Q: What does r²SCAN give for K<sub>5</sub>Pu<sub>3</sub>O<sub>12</sub> [P-62m]?
A: The cell volume (Z = 1) is 340.6 Å³.

Task: estimate the r²SCAN result for Cu<sub>2</sub>ZrTe<sub>3</sub> [C2/m].
Answer: cell volume (Z = 4) 610.9 Å³

Task: estimate the HSE result for rubidium aluminate (RbAlO<sub>2</sub>) [I-42d].
Answer: cell volume 248.5 Å³, number of formula units Z 4 and volume per atom 15.53 Å³

Task: estimate the LAK result for MoPtAgAl [F-43m].
Answer: cell volume (16 atoms) 264.5 Å³ and volume per atom 16.53 Å³

Q: What does GGA-PBEsol give for HfGe [Fm-3m]?
A: The cell volume (Z = 4) is 154.4 Å³ and the volume per atom is 19.30 Å³.

Q: What does GGA-PBE give for LaFePtSn<sub>2</sub> [I-4m2]?
A: The cell volume is 229.2 Å³, the number of atoms in the cell is 10 and the volume per atom is 22.92 Å³.

Task: estimate the GAM result for Hg3SSe2 [P3m1].
Answer: cell volume (Z = 2) 375.3 Å³

Task: estimate the GGA-PBEsol result for Pb<sub>4</sub>HgS<sub>3</sub>Se<sub>2</sub> [I4mm].
Answer: cell volume 514.2 Å³ and number of formula units Z 2

Task: estimate the r2SCAN+rVV10 result for Nb<sub>4</sub>Hg [I4/mmm].
Answer: cell volume (10 atoms) 182.7 Å³

Q: What does r2SCAN0 give for lithium trifluoroberyllate (LiBeF<sub>3</sub>) [C2/c]?
A: The cell volume (40 atoms) is 372.0 Å³.

Q: What does r2SCAN+rVV10 give for Sc<sub>2</sub>Te<sub>2</sub>Se [C2/m]?
A: The cell volume is 551.6 Å³ and the number of atoms in the cell is 20.

Q: What does WC give for Sc<sub>2</sub>InSbO<sub>6</sub> [R3]?
A: The cell volume (hexagonal axes) is 380.8 Å³ and the number of atoms in the cell is 30.

Task: estimate the PET-MAD-S 1.6 (machine-learned potential) result for YIn<sub>2</sub>N<sub>3</sub> [Cmcm].
Answer: cell volume (Z = 4) 372.9 Å³ and volume per atom 15.54 Å³

Q: What does rVV10 give for BeCd<sub>2</sub>Zn<sub>3</sub>Te<sub>6</sub> [P3m1]?
A: The cell volume (12 atoms) is 370.4 Å³.

Q: What does PET-MAD-S 1.6+D3(BJ) (machine-learned potential) give for ScAlN<sub>2</sub> [P-4m2]?
A: The cell volume is 48.95 Å³, the number of atoms in the cell is 4 and the volume per atom is 12.24 Å³.

Task: estimate the r²SCAN result for MnHgCl<sub>2</sub> [C2/m].
Answer: cell volume (Z = 2) 217.2 Å³ and volume per atom 27.15 Å³